Computed values

At the r2SCAN meta-GGA level, HfTiN2 [R-3m, No. 166] shows a real permittivity ε′ at 633 nm of -11 and an Im(ε) at 633 nm of 3.7. According to r2SCAN meta-GGA, Sr3CaNi [Pm-3m, No. 221] has a real permittivity ε′ at 633 nm of -7.7 and an Im(ε) at 633 nm of 7.5. At the r2SCAN meta-GGA level, MgWNi6 [P4/mmm, No. 123] shows a real permittivity ε′ at 633 nm of -6.7 and an Im(ε) at 633 nm of 39.